Calculated properties

HfPt4Zn2In in P4/mmm / r2SCAN / 5s-projected electron count per In site in the occupied bands 1.2 / centre of gravity of the occupied In 5s states with respect to the Fermi energy -7.32 eV / 5p-projected electron count per In site in the occupied bands 2.6 / centre of gravity of the occupied In 5p states with respect to the Fermi energy -4.65 eV
hexagonal La3CuAg2In3 in #189 / r2SCAN / 4d-projected electron count per Ag site in the occupied bands 9.7 / centre of gravity of the occupied Ag 4d states with respect to the Fermi energy -5.43 eV / 5s-projected electron count per In site in the occupied bands 1.2 / centre of gravity of the occupied In 5s states with respect to the Fermi energy -5.56 eV / 5p-projected electron count per In site in the occupied bands 2.3 / centre of gravity of the occupied In 5p states with respect to the Fermi energy -2.13 eV
triclinic C14H14Sn in #2 / r²SCAN+rVV10 / 1s-projected electron count per H site in the occupied bands 0.6 / centre of gravity of the occupied H 1s states with respect to the top of the valence band -5.42 eV
triclinic Sr4PbPt4O11 in #2 / r2SCAN / 6s-projected electron count per Pb site in the occupied bands 1.7 / centre of gravity of the occupied Pb 6s states with respect to the top of the valence band -6.49 eV / 6p-projected electron count per Pb site in the occupied bands 1.2 / centre of gravity of the occupied Pb 6p states with respect to the top of the valence band -2.75 eV / 5d-projected electron count per Pt site in the occupied bands 8.0 / centre of gravity of the occupied Pt 5d states with respect to the top of the valence band -3.35 eV
orthorhombic TaGa in #63 / r2SCAN / 5d-projected electron count per Ta site in the occupied bands 4.1 / centre of gravity of the occupied Ta 5d states with respect to the Fermi energy -2.54 eV / 4s-projected electron count per Ga site in the occupied bands 1.0 / centre of gravity of the occupied Ga 4s states with respect to the Fermi energy -8.02 eV / 4p-projected electron count per Ga site in the occupied bands 2.4 / centre of gravity of the occupied Ga 4p states with respect to the Fermi energy -4.03 eV
monoclinic Nb4Mo2Al3C3 in #15 / r2SCAN / 4d-projected electron count per Nb site in the occupied bands 4.1 / centre of gravity of the occupied Nb 4d states with respect to the Fermi energy -3.32 eV / 4d-projected electron count per Mo site in the occupied bands 5.2 / centre of gravity of the occupied Mo 4d states with respect to the Fermi energy -3.29 eV / 3p-projected electron count per Al site in the occupied bands 2.1 / centre of gravity of the occupied Al 3p states with respect to the Fermi energy -3.27 eV
rhombohedral FeInF6 in #148 / r²SCAN+U / 3d-projected electron count per Fe site in the occupied bands 5.5 / centre of gravity of the occupied Fe 3d states with respect to the top of the valence band -5.06 eV / 5s-projected electron count per In site in the occupied bands 0.4 / centre of gravity of the occupied In 5s states with respect to the top of the valence band -4.91 eV / 5p-projected electron count per In site in the occupied bands 0.5 / centre of gravity of the occupied In 5p states with respect to the top of the valence band -3.09 eV
monoclinic CsCuFe2I8 in #12 / r²SCAN+U+rVV10 / 5p-projected electron count per Cs site in the occupied bands 6.0 / centre of gravity of the occupied Cs 5p states with respect to the top of the valence band -8.07 eV / 3d-projected electron count per Cu site in the occupied bands 9.8 / centre of gravity of the occupied Cu 3d states with respect to the top of the valence band -1.42 eV / 3d-projected electron count per Fe site in the occupied bands 6.1 / centre of gravity of the occupied Fe 3d states with respect to the top of the valence band -5.76 eV
tetragonal NbZn in #123 / r2SCAN / 4d-projected electron count per Nb site in the occupied bands 4.7 / centre of gravity of the occupied Nb 4d states with respect to the Fermi energy -1.99 eV / 3d-projected electron count per Zn site in the occupied bands 9.9 / centre of gravity of the occupied Zn 3d states with respect to the Fermi energy -7.31 eV
trigonal BaCaCr2O8 in #164 / r2SCAN / 5p-projected electron count per Ba site in the occupied bands 5.9 / centre of gravity of the occupied Ba 5p states with respect to the top of the valence band -10.18 eV / 3d-projected electron count per Cr site in the occupied bands 3.9 / centre of gravity of the occupied Cr 3d states with respect to the top of the valence band -3.58 eV / 2p-projected electron count per O site in the occupied bands 4.8 / centre of gravity of the occupied O 2p states with respect to the top of the valence band -1.99 eV
SrSnO3 in Cmcm / r2SCAN / 5s-projected electron count per Sn site in the occupied bands 0.7 / centre of gravity of the occupied Sn 5s states with respect to the top of the valence band -5.83 eV / 5p-projected electron count per Sn site in the occupied bands 0.9 / centre of gravity of the occupied Sn 5p states with respect to the top of the valence band -3.12 eV / 2p-projected electron count per O site in the occupied bands 5.1 / centre of gravity of the occupied O 2p states with respect to the top of the valence band -1.51 eV
rhombohedral KAmPo2 in #166 / r²SCAN+rVV10 / 3p-projected electron count per K site in the occupied bands 6.0 / centre of gravity of the occupied K 3p states with respect to the Fermi energy -14.08 eV / 6d-projected electron count per Am site in the occupied bands 1.9 / centre of gravity of the occupied Am 6d states with respect to the Fermi energy -2.95 eV / 5f-projected electron count per Am site in the occupied bands 6.6 / centre of gravity of the occupied Am 5f states with respect to the Fermi energy -0.62 eV
trigonal Ca2CuGa6 in #164 / r2SCAN / 3d-projected electron count per Cu site in the occupied bands 9.7 / centre of gravity of the occupied Cu 3d states with respect to the Fermi energy -3.34 eV / 4s-projected electron count per Ga site in the occupied bands 1.2 / centre of gravity of the occupied Ga 4s states with respect to the Fermi energy -6.02 eV / 4p-projected electron count per Ga site in the occupied bands 2.3 / centre of gravity of the occupied Ga 4p states with respect to the Fermi energy -3.21 eV
monoclinic CaBiO2F in #11 / r2SCAN / 2p-projected electron count per F site in the occupied bands 5.8 / centre of gravity of the occupied F 2p states with respect to the top of the valence band -3.14 eV
orthorhombic Eu(SeO3)Cl in #62 / r2SCAN / 3p-projected electron count per Cl site in the occupied bands 5.5 / centre of gravity of the occupied Cl 3p states with respect to the top of the valence band -1.25 eV / 2p-projected electron count per O site in the occupied bands 4.8 / centre of gravity of the occupied O 2p states with respect to the top of the valence band -2.41 eV
tetragonal BaCu2GaSe4 in #121 / r2SCAN / 4p-projected electron count per Ga site in the occupied bands 1.8 / 4p-projected electron count per Se site in the occupied bands 4.8 / centre of gravity of the occupied Se 4p states with respect to the Fermi energy -2.76 eV
orthorhombic YNbO2(TeO3)2 in #64 / r2SCAN / 4d-projected electron count per Y site in the occupied bands 1.1 / centre of gravity of the occupied Y 4d states with respect to the top of the valence band -3.49 eV / 4d-projected electron count per Nb site in the occupied bands 2.5 / centre of gravity of the occupied Nb 4d states with respect to the top of the valence band -3.81 eV / 5s-projected electron count per Te site in the occupied bands 1.4 / centre of gravity of the occupied Te 5s states with respect to the top of the valence band -8.34 eV
PtCu5 in Cm / r2SCAN / 5d-projected electron count per Pt site in the occupied bands 9.2 / centre of gravity of the occupied Pt 5d states with respect to the Fermi energy -3.40 eV / 3d-projected electron count per Cu site in the occupied bands 9.8 / centre of gravity of the occupied Cu 3d states with respect to the Fermi energy -2.79 eV
monoclinic Y2IrCu2 in #15 / r2SCAN / 4d-projected electron count per Y site in the occupied bands 2.1 / centre of gravity of the occupied Y 4d states with respect to the Fermi energy -2.38 eV / 5d-projected electron count per Ir site in the occupied bands 8.2 / centre of gravity of the occupied Ir 5d states with respect to the Fermi energy -2.66 eV / 3d-projected electron count per Cu site in the occupied bands 9.7 / centre of gravity of the occupied Cu 3d states with respect to the Fermi energy -3.22 eV
trigonal CsNiRhBr6 in #149 / r²SCAN+U+rVV10 / 4p-projected electron count per Br site in the occupied bands 5.4 / centre of gravity of the occupied Br 4p states with respect to the top of the valence band -2.21 eV
cubic SrNiO3 / r²SCAN+U / 3d-projected electron count per Ni site in the occupied bands 8.0 / centre of gravity of the occupied Ni 3d states with respect to the Fermi energy -3.68 eV / 2p-projected electron count per O site in the occupied bands 5.0 / centre of gravity of the occupied O 2p states with respect to the Fermi energy -2.30 eV
monoclinic Ca5Co2Sc2O12 in #5 / r²SCAN+U / 3d-projected electron count per Co site in the occupied bands 6.9 / centre of gravity of the occupied Co 3d states with respect to the top of the valence band -3.40 eV / 3d-projected electron count per Sc site in the occupied bands 1.3 / centre of gravity of the occupied Sc 3d states with respect to the top of the valence band -2.33 eV / 2p-projected electron count per O site in the occupied bands 5.1 / centre of gravity of the occupied O 2p states with respect to the top of the valence band -1.93 eV
monoclinic CrV2S4 in #12 / r2SCAN / 3d-projected electron count per Cr site in the occupied bands 4.8 / centre of gravity of the occupied Cr 3d states with respect to the Fermi energy -3.26 eV / 3d-projected electron count per V site in the occupied bands 3.8 / centre of gravity of the occupied V 3d states with respect to the Fermi energy -2.23 eV / 3p-projected electron count per S site in the occupied bands 4.7 / centre of gravity of the occupied S 3p states with respect to the Fermi energy -4.24 eV
orthorhombic BiZn2IrO8 in #65 / r2SCAN / 6s-projected electron count per Bi site in the occupied bands 1.1 / centre of gravity of the occupied Bi 6s states with respect to the Fermi energy -9.12 eV / 6p-projected electron count per Bi site in the occupied bands 1.1 / centre of gravity of the occupied Bi 6p states with respect to the Fermi energy -4.44 eV / 3d-projected electron count per Zn site in the occupied bands 9.9 / centre of gravity of the occupied Zn 3d states with respect to the Fermi energy -4.78 eV
trigonal Np2H2TeS in #164 / r2SCAN / 6d-projected electron count per Np site in the occupied bands 2.1 / 5f-projected electron count per Np site in the occupied bands 4.2 / centre of gravity of the occupied Np 5f states with respect to the top of the valence band -0.42 eV / 1s-projected electron count per H site in the occupied bands 1.1 / centre of gravity of the occupied H 1s states with respect to the top of the valence band -3.64 eV / 5s-projected electron count per Te site in the occupied bands 1.6
Sc2MgRh in P4/mmm / r2SCAN / 3d-projected electron count per Sc site in the occupied bands 1.9 / centre of gravity of the occupied Sc 3d states with respect to the Fermi energy -1.96 eV / 4d-projected electron count per Rh site in the occupied bands 8.4 / centre of gravity of the occupied Rh 4d states with respect to the Fermi energy -3.03 eV
LaY2Ir7Cu2 in R-3m / r2SCAN / 5d-projected electron count per La site in the occupied bands 2.3 / centre of gravity of the occupied La 5d states with respect to the Fermi energy -3.05 eV / 4f-projected electron count per La site in the occupied bands 0.2 / centre of gravity of the occupied La 4f states with respect to the Fermi energy -2.01 eV / 4d-projected electron count per Y site in the occupied bands 2.1 / centre of gravity of the occupied Y 4d states with respect to the Fermi energy -3.04 eV
triclinic C2H8Fe2N8O7S4 in #2 / r²SCAN+rVV10 / 3d-projected electron count per Fe site in the occupied bands 6.4 / centre of gravity of the occupied Fe 3d states with respect to the top of the valence band -1.94 eV / 2p-projected electron count per C site in the occupied bands 1.9 / centre of gravity of the occupied C 2p states with respect to the top of the valence band -6.46 eV / 2p-projected electron count per O site in the occupied bands 4.3 / centre of gravity of the occupied O 2p states with respect to the top of the valence band -5.23 eV
monoclinic Sr2SnMoO6 in #14 / r2SCAN / 5s-projected electron count per Sn site in the occupied bands 0.6 / centre of gravity of the occupied Sn 5s states with respect to the top of the valence band -9.28 eV / 5p-projected electron count per Sn site in the occupied bands 0.9 / centre of gravity of the occupied Sn 5p states with respect to the top of the valence band -6.66 eV / 4d-projected electron count per Mo site in the occupied bands 3.8 / centre of gravity of the occupied Mo 4d states with respect to the top of the valence band -4.26 eV
trigonal Ta3Te4S2 in #156 / r²SCAN+rVV10 / 3p-projected electron count per S site in the occupied bands 4.5 / centre of gravity of the occupied S 3p states with respect to the Fermi energy -3.49 eV
triclinic C16H14N4OS in #2 / r²SCAN+rVV10 / 2p-projected electron count per N site in the occupied bands 3.1 / centre of gravity of the occupied N 2p states with respect to the top of the valence band -4.47 eV / 3p-projected electron count per S site in the occupied bands 4.0 / centre of gravity of the occupied S 3p states with respect to the top of the valence band -2.86 eV
monoclinic NaVO2(IO3)2·H2O in #4 / r²SCAN+rVV10 / 2p-projected electron count per O site in the occupied bands 4.9 / centre of gravity of the occupied O 2p states with respect to the top of the valence band -2.36 eV